Q: What does PBE0 give for Ag2Al2S3Te in C2?
A: The calculated direct band gap is 3.313 eV.

Task: estimate the r2SCAN with HSE06 band edges result for an oxygen vacancy defect (VO) in monoclinic Tb<sub>3</sub>ONSe<sub>2</sub> in C2/m (in the growth limit that most favours this defect) (remark: further charges may be stable).
Answer: defect formation enthalpy with the Fermi energy at midgap -0.37 eV

Task: estimate the r2SCAN+rVV10 result for tetragonal Ba<sub>8</sub>AuP<sub>5</sub> in I-4.
Answer: hydrostatic pressure coefficient of the energy gap -23.4 meV/GPa, calculated band gap volume deformation potential 0.82 eV, calculated logarithmic volume derivative of the minimum direct bandgap 0.53 eV and incompressibility K 34.9 GPa

Q: What does r2SCAN give for tetragonal Mn<sub>2</sub>Ni<sub>9</sub>Sn in P4/mmm?
A: The atomic volume is 11.7 Å3/atom.